1. AgGaTe₂ (silver gallium telluride) (P2₁/c): r2SCAN+rVV10 energy above hull 44 meV/atom, cohesive energy 3.06 eV/atom, density 6.12 g/cm³, formation energy with spin-orbit coupling -0.250 eV/atom; vs measured: AgGaTe2 (I-42d): cohesive energy = 2.81 eV per atom (heat of atomization), formation enthalpy = -140.2 kJ/mol; AgGaTe2 (chalcopyrite, I-42d): density = 6.05 g/cm³ (X-ray)
2. MgNiPdO4 (Imma): r2SCAN+U Neel temperature 13 K, mean field temperature 27 K, Curie Weiss temperature -2.6 K, magnon bandwidth 16 meV, fastest magnon speed 2.4 km/s, slowest magnon speed 0.80 km/s
3. Co1 Ga1 Nb6 (Pm3̄): r²SCAN mean Bader charge (Nb) 0.33 e, mean Bader charge (Co) -1.04 e, mean Bader charge (Ga) -0.96 e
4. cubic Sc2O3 (Ia-3), interstitial Ru: r2SCAN with HSE06 band edges (remark: further charges may be stable) zero phonon line (hole capture at charge +1) 3.91 eV, relaxation energy (hole capture at charge +1) 1.38 eV, mean phonon energy (hole capture at charge +1) 64 meV, lower bound on the Huang Rhys factor (hole capture at charge +1) 21.5, emission peak if radiative (hole capture at charge +1) 2.53 eV
5. CdI2-type tin diselenide: LDA computed smallest direct gap 0.909 eV; vs measured: smallest direct gap = 1.62 eV (CdI2 type (C6), direct transition, optical absorption)
6. Nd4MnOSe6 (P63mc): r²SCAN hole mass (in the ab plane) 1.8 m_e, hole mass (along c) 1.5 m_e
7. Rb2 Sn1 Te5 (I4/mcm): r2SCAN+rVV10 density 5.28 g/cm³, energy above competing phases -25 meV/atom, cohesive energy 2.87 eV/atom; vs measured: Rb2 Sn1 Te5 (tetragonal): density = 5.31 g/cm³ (X-ray density)
8. Cs1 Fe1 O8 Se2 (P3̄m1): r2SCAN+U (remark: has imaginary modes; without LO-TO splitting) top optical phonon 979 cm-1